Calculated properties

According to DFT-r2SCAN, Cd4Al6O12Te in I-43m has a temperature coefficient of the conduction band edge at 300 K (fixed lattice) of -0.27 meV/K, a fixed-lattice zero-point renormalisation of the conduction band edge of -115 meV and a CBM renormalization at 300 K without thermal expansion of -167 meV.

At the DFT-r2SCAN level, chalcopyrite AgInS2 in I-42d shows a valence band edge slope dE_v/dT at 300 K with fixed lattice parameters of -0.03 meV/K, a zero-point shift ΔE_VBM without lattice expansion of 33 meV and a valence band edge shift at 300 K (fixed lattice) of 11 meV.

According to DFT-r2SCAN, wurtzite-derived Zn2PN3 has a valence band edge slope dE_v/dT at 300 K with fixed lattice parameters of 0.16 meV/K, a zero-point shift ΔE_VBM without lattice expansion of 138 meV and a valence band edge shift at 300 K (fixed lattice) of 164 meV.

At the DFT-r2SCAN level, Dy2O3 in P-3m1 shows a temperature coefficient of the conduction band edge at 300 K (fixed lattice) of -0.28 meV/K, a fixed-lattice zero-point renormalisation of the conduction band edge of -207 meV and a CBM renormalization at 300 K without thermal expansion of -246 meV.